Simulation summary

Q: What does r²SCAN give for Sc2CuGe2 (C2/m)?
A: The Sc-3d N(E_F) per eV per Sc atom is 0.81, the Cu-3d N(E_F) per eV per Cu atom is 0.096, the Ge-4s N(E_F) per eV per Ge atom is 0.017 and the Ge-4p N(E_F) per eV per Ge atom is 0.18.

Task: estimate the r²SCAN result for La₂RuPdN (P4/mmm, No. 123).
Answer: La-5d N(E_F) per eV per La atom 0.37, La-4f N(E_F) per eV per La atom 0.049, Ru-4d N(E_F) per eV per Ru atom 0.54, Pd-4d N(E_F) per eV per Pd atom 0.13 and N-2p N(E_F) per eV per N atom 0.13

Task: estimate the r²SCAN result for Sc4Co2RuGa (R-3m).
Answer: Sc-3d N(E_F) per eV per Sc atom 0.34, Co-3d N(E_F) per eV per Co atom 0.22, Ru-4d N(E_F) per eV per Ru atom 0.17, Ga-4s N(E_F) per eV per Ga atom 0.017 and Ga-4p N(E_F) per eV per Ga atom 0.27

Task: estimate the r²SCAN result for Ta₆VW₅ (Immm, No. 71).
Answer: Ta-5d N(E_F) per eV per Ta atom 0.44, V-3d N(E_F) per eV per V atom 0.79 and W-5d N(E_F) per eV per W atom 0.62

Q: What does r²SCAN give for CeNi9Si4 (I4/mcm)?
A: The Ce-5d N(E_F) per eV per Ce atom is 0.62, the Ce-4f N(E_F) per eV per Ce atom is 2.00, the Ni-3d N(E_F) per eV per Ni atom is 0.67 and the Si-3p N(E_F) per eV per Si atom is 0.37.

Q: What does r²SCAN give for YMg₂Al₂ (I4/mmm, No. 139)?
A: The Y-4d N(E_F) per eV per Y atom is 0.75 and the Al-3p N(E_F) per eV per Al atom is 0.27.

Task: estimate the r²SCAN result for CaAg₄Al₂ (I4/mmm, No. 139).
Answer: Ca-3d N(E_F) per eV per Ca atom 0.40, Ag-4d N(E_F) per eV per Ag atom 0.040 and Al-3p N(E_F) per eV per Al atom 0.33

Task: estimate the r²SCAN+rVV10 result for BaAgZnBi₂ (I-4m2, No. 119).
Answer: Ba-5d N(E_F) per eV per Ba atom 0.25, Ag-4d N(E_F) per eV per Ag atom 0.089, Zn-3d N(E_F) per eV per Zn atom 0.010, Bi-6s N(E_F) per eV per Bi atom 0.014 and Bi-6p N(E_F) per eV per Bi atom 0.60